Computed values

full-Heusler Co2FeGe was studied in DFT-PBE, where its cell volume equals 189.0 Å³ and its number of atoms in the cell equals 16. Within DFT-HSE06, tetragonal Ta5Si3 is found to have a cell volume (32 atoms) of 500.8 Å³ and a volume per atom of 15.65 Å³. orthorhombic Al2 Mn3 Th1 [Cmmm] was studied in DFT-r2SCAN, where its cell volume equals 216.5 Å³, its number of formula units Z equals 2 and its volume per atom equals 18.04 Å³. orthorhombic Ag1 Ca4 N2 Sn1 [Amm2] was studied in DFT-r2SCAN, where its cell volume equals 340.2 Å³, its number of atoms in the cell equals 16 and its volume per atom equals 21.26 Å³. Within r²SCAN+SOC, trigonal Lu3 N2 [P-3m1] is found to have a cell volume (Z = 1) of 81.72 Å³ and a volume per atom of 16.34 Å³. rhombohedral N6 Nb5 Ti1 [R32] was studied in DFT-r2SCAN, where its cell volume (hexagonal axes, Z = 3) equals 376.9 Å³ and its volume per atom equals 10.47 Å³. Within DFT-r2SCAN, monoclinic Li1 O6 Rb1 [C2/m] is found to have a cell volume of 223.9 Å³ and a number of atoms in the cell of 16. monoclinic B2 Li1 Na1 O4 [C2] was studied in MACE-MPA-0 (machine-learned potential), where its cell volume (48 atoms) equals 393.8 Å³.